Task: estimate the r2SCAN result for InBN$_{2}$ (P-4m2, No. 115) (under biaxial strain of -0.75% in the (110) plane).
Answer: volume per atom 10 A^3/atom